formula	space group	case	functional	remark	result	measured
DySI	Pmmn	-	r²SCAN+rVV10	-	conduction-band effective mass along a 0.54 m0; electron effective mass along b 1.2 m0; electron effective mass along c 1.9 m0	-
1T-VS2	P-3m1	-	r²SCAN+rVV10	-	heat of formation -1.04 eV/atom	-
Ba2WInO6	Fm-3m	-	DFT-r2SCAN	-	V/N 14.2 Å³ per atom	-
HfFeRh4Zn2	P4/mmm	-	r²SCAN + SOC	-	magnetocrystalline anisotropy energy per unit volume -0.53 MJ/m³; magneto-crystalline anisotropy energy E_MCA -0.38 meV per magnetic atom; spin magnetization 0.45 T	-
BaAgIn2Ga	I4mm	-	DFT-r2SCAN	-	average Ba Bader charge 1.25 e; average Ag Bader charge -0.66 e; average In Bader charge -0.06 e; average Ga Bader charge -0.47 e	-
SrMo15	Cmmm	intermediate pair configuration	DFT-PBEsol	doubtful	pair binding energy (negative = bound) 0.166 eV	-
Cu2Al2SeS3	C2	fluorine atom occupying a selenium lattice site (FSe), growth conditions most conducive to defect formation	r²SCAN with HSE06 band edges	-	charge-state +1 formation energy (EF at the VB maximum) 0.67 eV; charge-state -1 formation energy (EF at the VB maximum) 4.83 eV; charge-state -2 formation energy (EF at the VB maximum) 7.89 eV; charge-state -3 formation energy (EF at the VB maximum) 10.74 eV	-
Na2H16SO12	P-1	+0.75% biaxial strain parallel to (001)	DD-RSH-CAM	-	calculated band gap Eg 10.68 eV	-
AuSn6Se3S2	C2/m	-	r²SCAN+rVV10	-	unscreened Drude plasma frequency ħω_p 4.00 eV; lowest of the three principal unscreened plasma energies 3.69 eV; energy of the lowest plasmon mode 16.17 eV; plasmonic quality factor −ε1/ε2 at 633 nm 0.01; αs (opaque sample) 39 %; daylight transmittance of a 10 nm film 20 %	-
Rb2Te3	Pnma	-	r²SCAN+rVV10	-	heat of formation -0.87 eV/atom	-
La2NiGe3	Pmm2	-	HSEsol	-	calculated band gap Eg 0.00 eV	La2NiGe3 (AlB2-derived hexagonal, P6/mmm): band gap = 0 eV (a metal, no gap)
Ti3Zn3N	Fd-3m	vanadium atom occupying a titanium lattice site, 1 out of 12	DFT-r2SCAN	-	cell parameter a 11.37 Å; average of the 2 shortest interatomic distances from the doping site 2.048 Å; ΔV/V (per-atom volumes) -0.761 %	-